DFT results

Al1 Ta1 Ti1 W1(110) (No. 99), thickness t = 6.9 Å | HSE06 | calculated band-gap energy 0.00 eV
Ga1 K1 Se3 (No. 1) | r²SCAN + spin-orbit coupling | spin splitting ΔEVB 39 meV | spin splitting of the conduction band 61 meV
K3U3VSe8 (R-3m) | r²SCAN+rVV10 | Fermi-level density of states 0.24 per eV per atom
Mg1 S8 V4 (No. 2) | r²SCAN shifted to the HSE06 gap | refractive index at 51° from [001] at a wavelength of 589 nm 2.92 | refractive index n at 37° from [100] (λ = 589 nm) 3.95 | refractive index at 589 nm in a direction 11° from the b axis 4.16
Sr3CrSbO7 (I4mm) | r²SCAN+U (remark: has imaginary modes) | phonon ω_min (imaginary modes negative) -122 cm^-1 | max. phonon frequency 856 cm^-1 | highest zone-center longitudinal optical phonon frequency 801 cm^-1
Ga2 Ge2 La1 (No. 139) | r²SCAN | atomic volume 21.2 Å³/atom
double perovskite La₂MgTiO₆, gap: HSE06 | the Bethe-Salpeter equation (on r²SCAN's bands, from HSE06's gap) | first optically allowed excitonic transition energy (using the HSE06 bandgap) 4.22 eV
bcc Nb(100)/ferroelectric orthorhombic ZrO₂(100) junction | r²SCAN+rVV10 | d_min (film–substrate) 2.02 Å | interface dipole potential -0.56 eV
Bi2 S1 Se2 (No. 166), n-type carriers | r²SCAN + spin-orbit coupling (remark: The undoped crystal's own electrons and holes change the coefficient by 10 μV/K or more up to 10¹⁸ per cm³ at 300 K, up to 10¹⁹ at 600 K and up to 10¹⁹ at 900 K, and the second set's often at heavier doping and lower temperature too. Those values hang on the gap, and on giving electrons and holes the same relaxation time. r2SCAN usually makes a gap too narrow. HSE06 gives these bands a gap of 0.13 eV) | Seebeck coefficient α for a doping density of 1e+18/cm³ at 600 K -73 μV/K | Seebeck coefficient α for a doping density of 1e+19/cm³ at 600 K -152 μV/K | Seebeck coefficient α for a doping density of 1e+20/cm³ at 600 K -86 μV/K
Fm-3m TaN(100) on I4/mmm Ba2ZrO4(001) | r²SCAN+rVV10 with HSE06 band edges (remark: this method failed a lab check: a barrier's change between two metals on one substrate) | Schottky barrier Φn 0.155 eV | Schottky barrier Φp 4.45 eV
ordered AlAs₀.₄P₀.₆ (No. 160) | HSE06 | calculated direct band gap 3.030 eV
Be1 O1 (No. 186), Va_Be-mediated Na_Be diffusion, wurtzite, 3- charge state | r²SCAN (remark: The guest and the vacancy have formal charges of one sign, so they may repel, and be kept together only by the definition) | (0 0 1) in-plane migration barrier 1.90 eV | upper-bound estimate of the three-dimensional migration energy barrier 2.10 eV
Ga3 Ge1 Sr4 (No. 25) | r²SCAN | bulk modulus 34 GPa
Ag2SbBS4 (Pmn21) | r²SCAN | energy above the hull (EAH) 58 meV/atom | cohesion energy 3.55 eV per atom | ρ_calc 4.83 g/cm³ | heat of formation with spin-orbit effects included -0.258 eV per atom
α-MgAgSb, Te dopant on a Sb site (Te_Sb) | HSE06 (remark: further charges may be stable) | donor level (+/0) above Ev 0.30 eV | donor level (+/0) below Ec 0.00 eV
AgMoBr6 (R-3) | r²SCAN | spin-wave bandwidth 257 meV
N3 Sc1 Zr2(010) (No. 62) | r²SCAN | surface energy σ 1.52 J/m2
As1 Ir1 S4 (No. 12) | r²SCAN + spin-orbit coupling (remark: The undoped crystal's own electrons and holes change the coefficient by 10 μV/K or more up to 10¹⁹ per cm³ at 600 K and up to 10²⁰ at 900 K, and the second set's often at heavier doping and lower temperature too. Those values, of which some even have their sign reversed, hang on the gap, and on giving electrons and holes the same relaxation time. r2SCAN usually makes a gap too narrow. HSE06 gives these bands a gap of 0.91 eV) | thermopower S (undoped, T = 300 K) -322 μV/K | thermopower S (undoped, T = 600 K) -153 μV/K | thermopower S (undoped, T = 900 K) -105 μV/K
Ac1 Co1 Na1 O4 (No. 11) | r²SCAN+U | TCW -6.4 K
PbUTe2O8 (P21/c) | r²SCAN+rVV10 | Bader volume averaged over Pb sites 22.0 Å^3 | Bader volume averaged over U sites 14.1 Å^3 | Bader volume averaged over Te sites 17.2 Å^3 | Bader volume averaged over O sites 14.3 Å^3
Cd1 Cs2 O2 (No. 139) | HSE06 | calculated Eg^dir 3.15 eV
Ge2 Ni1 Pr1(001) (No. 63), thickness t = 4.2 Å | optPBE-vdW | spin polarization P close to the Fermi level 58.34 % | largest on-site spin moment 2.099 Bohr magnetons
BiSbOS2 (P4/nmm) | BEEF-vdW (remark: without LO-TO splitting) | highest optical phonon frequency at Γ 462 cm^-1
Ga5Al3Se7S (P3m1), at 1.5 GPa | HSE06+D3 | atomic volume 23.4 Å³/atom